compound, symmetry, case, method, remark, result
cubic PbZrO3, Pm-3m, electrons, r2SCAN + SOC, -, Seebeck coefficient at 300 K and a carrier concentration of 1e+18 cm⁻³ -447 uV/K; Seebeck coefficient at 300 K and a carrier concentration of 1e+19 cm⁻³ -254 uV/K; Seebeck coefficient at 300 K and a carrier concentration of 1e+20 cm⁻³ -94 uV/K; Seebeck coefficient at 300 K and a carrier concentration of 1e+21 cm⁻³ -25 uV/K
CuSc5S8, "F-43m, no. 216", free carriers (electrons), r2SCAN + SOC, "The undoped crystal's own electrons and holes change the coefficient by 10 μV/K or more up to 10¹⁸ per cm³ at 900 K, and the second set's often at heavier doping and lower temperature too. Those values hang on the gap, and on giving electrons and holes the same relaxation time. r2SCAN usually makes a gap too narrow. HSE06 gives these bands a gap of 2.09 eV", Seebeck coefficient at 300 K and a carrier concentration of 1e+18 cm⁻³ -554 uV/K; Seebeck coefficient at 300 K and a carrier concentration of 1e+19 cm⁻³ -358 uV/K; Seebeck coefficient at 300 K and a carrier concentration of 1e+20 cm⁻³ -177 uV/K; Seebeck coefficient at 300 K and a carrier concentration of 1e+21 cm⁻³ -51 uV/K
BaGa2Sb2O7, "R32, no. 155", free carriers (electrons), HSE06 + SOC, -, Seebeck coefficient at 300 K and a carrier concentration of 1e+18 cm⁻³ -608 uV/K; Seebeck coefficient at 300 K and a carrier concentration of 1e+19 cm⁻³ -410 uV/K; Seebeck coefficient at 300 K and a carrier concentration of 1e+20 cm⁻³ -212 uV/K; Seebeck coefficient at 300 K and a carrier concentration of 1e+21 cm⁻³ -45 uV/K
BaAu2P4, "Fddd, no. 70", valence-band holes, r2SCAN + SOC, "The undoped crystal's own electrons and holes change the coefficient by 10 μV/K or more up to 10¹⁸ per cm³ at 600 K and up to 10¹⁹ at 900 K, and the second set's often at heavier doping and lower temperature too. Those values hang on the gap, and on giving electrons and holes the same relaxation time. r2SCAN usually makes a gap too narrow. HSE06 gives these bands a gap of 0.74 eV", Seebeck coefficient at 300 K and a carrier concentration of 1e+18 cm⁻³ 522 uV/K; Seebeck coefficient at 300 K and a carrier concentration of 1e+19 cm⁻³ 324 uV/K; Seebeck coefficient at 300 K and a carrier concentration of 1e+20 cm⁻³ 130 uV/K; Seebeck coefficient at 300 K and a carrier concentration of 1e+21 cm⁻³ 21 uV/K
Na2ZnSi2O6, "Fdd2, no. 43", free carriers (electrons), HSE06 + SOC, -, Seebeck coefficient at 300 K and a carrier concentration of 1e+18 cm⁻³ -397 uV/K; Seebeck coefficient at 300 K and a carrier concentration of 1e+19 cm⁻³ -207 uV/K; Seebeck coefficient at 300 K and a carrier concentration of 1e+20 cm⁻³ -65 uV/K
BiInF6, "R-3, no. 148", valence-band holes, r2SCAN + SOC, -, Seebeck coefficient at 300 K and a carrier concentration of 1e+18 cm⁻³ 694 uV/K; Seebeck coefficient at 300 K and a carrier concentration of 1e+19 cm⁻³ 496 uV/K; Seebeck coefficient at 300 K and a carrier concentration of 1e+20 cm⁻³ 300 uV/K; Seebeck coefficient at 300 K and a carrier concentration of 1e+21 cm⁻³ 122 uV/K
CaSn(BO3)2, "R-3, no. 148", free carriers (electrons), HSE06 + SOC, -, Seebeck coefficient at 300 K and a carrier concentration of 1e+18 cm⁻³ -452 uV/K; Seebeck coefficient at 300 K and a carrier concentration of 1e+19 cm⁻³ -258 uV/K; Seebeck coefficient at 300 K and a carrier concentration of 1e+20 cm⁻³ -97 uV/K; Seebeck coefficient at 300 K and a carrier concentration of 1e+21 cm⁻³ -30 uV/K
scheelite-type PbMoO4, -, free carriers (electrons), r2SCAN + SOC, -, Seebeck coefficient at 300 K and a carrier concentration of 1e+18 cm⁻³ -661 uV/K; Seebeck coefficient at 300 K and a carrier concentration of 1e+19 cm⁻³ -463 uV/K; Seebeck coefficient at 300 K and a carrier concentration of 1e+20 cm⁻³ -265 uV/K; Seebeck coefficient at 300 K and a carrier concentration of 1e+21 cm⁻³ -80 uV/K
KSbF6, "P42/mcm, no. 132", free carriers (electrons), r2SCAN + SOC, -, Seebeck coefficient at 300 K and a carrier concentration of 1e+18 cm⁻³ -479 uV/K; Seebeck coefficient at 300 K and a carrier concentration of 1e+19 cm⁻³ -284 uV/K; Seebeck coefficient at 300 K and a carrier concentration of 1e+20 cm⁻³ -113 uV/K; Seebeck coefficient at 300 K and a carrier concentration of 1e+21 cm⁻³ -25 uV/K
β-Li2SO4, -, valence-band holes, r2SCAN + SOC, "The holes are so heavy that they may hop rather than move in bands, which the calculation assumes", Seebeck coefficient at 300 K and a carrier concentration of 1e+18 cm⁻³ 819 uV/K; Seebeck coefficient at 300 K and a carrier concentration of 1e+19 cm⁻³ 620 uV/K; Seebeck coefficient at 300 K and a carrier concentration of 1e+20 cm⁻³ 422 uV/K; Seebeck coefficient at 300 K and a carrier concentration of 1e+21 cm⁻³ 225 uV/K
ZnSn2O5, Cmcm, electrons, HSE06 + SOC, -, Seebeck coefficient at 300 K and a carrier concentration of 1e+18 cm⁻³ -322 uV/K; Seebeck coefficient at 300 K and a carrier concentration of 1e+19 cm⁻³ -142 uV/K; Seebeck coefficient at 300 K and a carrier concentration of 1e+20 cm⁻³ -38 uV/K
La2PtO4, "Cmce, no. 64", free carriers (electrons), HSE06 + SOC, -, Seebeck coefficient at 300 K and a carrier concentration of 1e+18 cm⁻³ -567 uV/K; Seebeck coefficient at 300 K and a carrier concentration of 1e+19 cm⁻³ -369 uV/K; Seebeck coefficient at 300 K and a carrier concentration of 1e+20 cm⁻³ -171 uV/K; Seebeck coefficient at 300 K and a carrier concentration of 1e+21 cm⁻³ -27 uV/K
In2AsP, "I-42d, no. 122", valence-band holes, HSE06 + SOC, -, Seebeck coefficient at 300 K and a carrier concentration of 1e+18 cm⁻³ 458 uV/K; Seebeck coefficient at 300 K and a carrier concentration of 1e+19 cm⁻³ 266 uV/K; Seebeck coefficient at 300 K and a carrier concentration of 1e+20 cm⁻³ 113 uV/K; Seebeck coefficient at 300 K and a carrier concentration of 1e+21 cm⁻³ 44 uV/K
NaCl-type TbAs, -, valence-band holes, r2SCAN + SOC, "The undoped crystal's own electrons and holes change the coefficient by 10 μV/K or more up to 10²⁰ per cm³ at 300 K, up to 10²¹ at 600 K and up to 10²¹ at 900 K, and the second set's often at heavier doping and lower temperature too. Those values, of which some even have their sign reversed, hang on the overlap, and on giving electrons and holes the same relaxation time. r2SCAN can close a real gap. In the DFT code and without spin-orbit coupling, HSE06 gives these bands no gap", Seebeck coefficient at 300 K and a carrier concentration of 1e+18 cm⁻³ -7 uV/K; Seebeck coefficient at 300 K and a carrier concentration of 1e+19 cm⁻³ -7 uV/K; Seebeck coefficient at 300 K and a carrier concentration of 1e+20 cm⁻³ -6 uV/K; Seebeck coefficient at 300 K and a carrier concentration of 1e+21 cm⁻³ 11 uV/K
Li14P2O3N6, P-3, holes, HSE06 + SOC, -, Seebeck coefficient at 300 K and a carrier concentration of 1e+18 cm⁻³ 787 uV/K; Seebeck coefficient at 300 K and a carrier concentration of 1e+19 cm⁻³ 588 uV/K; Seebeck coefficient at 300 K and a carrier concentration of 1e+20 cm⁻³ 390 uV/K; Seebeck coefficient at 300 K and a carrier concentration of 1e+21 cm⁻³ 195 uV/K
UH12C8O6, "P-1, no. 2", valence-band holes, HSE06 + SOC, -, Seebeck coefficient at 300 K and a carrier concentration of 1e+18 cm⁻³ 684 uV/K; Seebeck coefficient at 300 K and a carrier concentration of 1e+19 cm⁻³ 486 uV/K; Seebeck coefficient at 300 K and a carrier concentration of 1e+20 cm⁻³ 289 uV/K; Seebeck coefficient at 300 K and a carrier concentration of 1e+21 cm⁻³ 109 uV/K